DFT results

DFT (r2SCAN) run on Rb₃Nb₃O₆(BO₃)₂ [P31m, No. 157] finished: mean Bader basin volume (Rb) = 22.2 Å³, mean Bader basin volume (Nb) = 9.1 Å³, mean Bader basin volume (B) = 1.8 Å³, mean Bader basin volume (O) = 14.6 Å³